First-principles data

potassium nickel cobalt fluoride (K₂Ni₂CoF₉) (No. 65) was studied in r²SCAN+U, where its total magnetic moment per formula unit equals 0.00 μB. the Hf-Ni-Be compound HfNiBe₄ (No. 187) was studied in r2SCAN, where its total magnetic moment per formula unit equals 0.00 μB. Within r2SCAN, Fe3Rh (Pm-3n) is found to have a total magnetic moment per formula unit of 9.41 μB. Pt2Nb14N13 (P3m1) was studied in r2SCAN (remark: the magnetic order is undecided), where its total magnetic moment per formula unit equals 0.00 μB. Within HSE06, magnesium mercury sulfide (Mg₂HgS₃) (No. 43) is found to have a total magnetic moment per formula unit of 0.00 μB. LuCr2Ga2 (I4/mmm) was studied in PBEsol, where its total magnetic moment per formula unit equals 0.00 μB. Within HSE06, Cd₂Sb₂O₇ (No. 12) is found to have a total magnetic moment per formula unit of 0.00 μB. Within PBE+U, TlNiAsO₄ (No. 15) is found to have a total magnetic moment per formula unit of 0.00 μB. Within HSE06, CsTlWO4 (P-3m1) is found to have a total magnetic moment per formula unit of 0.00 μB. Within r2SCAN, the Mn-Zn compound MnZn₁₅ (No. 187) is found to have a total magnetic moment per formula unit of 3.42 μB. Within r2SCAN, lithium iron sulfide (Li₃Fe₅S₈) (No. 6) (remark: the magnetic order is undecided) is found to have a total magnetic moment per formula unit of 0.00 μB. Within HSE06, LaLu(BO₃)₂ (No. 148) is found to have a total magnetic moment per formula unit of 0.00 μB.